Calculated properties

We ran r2SCAN+U on V2Cu3Bi4O14 (P-1) and found that its bulk modulus is 58 GPa.